DFT results

Hf3S5Se [R3] by PBE+D3(BJ) -> cell volume V (hexagonal axes) 594.7 Å³, number of formula units Z 3, volume per atom 22.02 Å³
Ag2In2GeSe6 [Cc] by revPBE+D3 -> cell volume V (Z = 4) 1104 Å³